Crystal & Symmetry & Case & Functional & Remark & Result \\
\hline
YHgIn & P6₃mc & - & r²SCAN & - & D_calc 9.02 g/cm3; formation energy with respect to competing phases -66 meV atom⁻¹; cohesive energy (E_coh) 2.94 eV atom⁻¹; density of states at the Fermi level 0.14 per eV per atom \\
Sc₃Pd₂Au₄ & I4/mmm & - & r²SCAN & - & D_calc 11.76 g/cm3; formation energy with respect to competing phases 10 meV atom⁻¹; cohesive energy (E_coh) 4.63 eV atom⁻¹; density of states at the Fermi level 0.49 per eV per atom \\
Pd3Pt3Ge8 & Pm & Pm order with 75% unlike pairs & r²SCAN & - & D_calc 10.04 g/cm3; ⟨d_NN⟩ 2.551 Å; cell length a 6.886 Å; lattice constant b 3.978 Å; c 9.261 Å; conventional-cell β 104.5 degrees \\
a-B₄₀Mo₃₄Si₁₀W₁₆ & - & - & r²SCAN & a learned potential made the glass & material density 9.81 g/cm3 \\